compound; symmetry; theory; remark; unit cell volume [Å³]; number of formula units Z; volume per atom [Å³]
LiMnAu4Zn2 intermetallic; P4/mmm; r2SCAN; not the ground state; 124.9; 1; 15.62